At the DFT (PBEsol) level, TaRuCoGa [F-43m] (remark: without LO-TO splitting) shows a top optical phonon of 210 cm-1.